Calculated properties

F4O2Ra3 (space group P21/c) by r2SCAN+rVV10 -> magnetic moment per formula unit 0.00 μB
Cu3CdTi4O12 (copper cadmium titanium oxide) (space group Im-3) by revPBE (remark: in its own antiferromagnetic order) -> net magnetic moment 0.00 μB per formula unit
CrVO3 (chromium vanadium oxide) (space group R-3) by DFT-PBE -> magnetic moment per formula unit 0.00 μB
KO12Sb2Tl3V2 (space group Pm) by r2SCAN+rVV10 -> net magnetic moment 0.00 μB/formula unit
NpAl3 (space group Pm-3m) by LDA (VWN) (remark: not the ground state) -> magnetic moment 3.82 μB/formula unit
Sr2Pb2YCu3O8 (space group Pmna) by DFT-r2SCAN -> magnetic moment per formula unit 0.00 μB
Y2Mg2Ni (space group I4/mmm) by DFT (LDA) -> magnetic moment 0.00 μB per formula unit
Fe2GeO (space group Cmmm) by DFT-PBEsol (remark: another spin order may be lower) -> total magnetic moment 4.92 μB per formula unit
LiLa2VO6 (lithium lanthanum vanadium oxide) (space group P21/c) by DFT-r2SCAN -> magnetic moment per formula unit 0.00 μB
Sc4Zn3In (space group R-3m) by DFT-r2SCAN -> total spin moment per formula unit 0.00 μB
CsGdCdSe3 (space group Cmcm) by DFT-PBE (remark: in its own antiferromagnetic order) -> magnetic moment per formula unit 0.00 μB
Ba2F2NiTe2 (space group P-4m2) by DFT-r2SCAN -> magnetic moment per formula unit 0.00 μB
Mn-Fe-In compound MnFe3In4 (space group P4/mmm) by DFT (LDA) (remark: doubtful: it relaxed to a cell whose proportions differ from the given one's by over 8%; another spin order may be lower) -> magnetic moment per formula unit 5.88 μB
U-Ni-Hg-Sn compound U2NiHgSn2 (space group P-6m2) by DFT-r2SCAN (remark: another spin order may be lower) -> net magnetic moment 6.39 μB per formula unit
barite-type barium selenate by HSE06+D3 -> magnetic moment per formula unit 0.00 μB
S3Sb4Se3 (space group Pmc21) by HSE06+D3 -> magnetic moment 0.00 μB per formula unit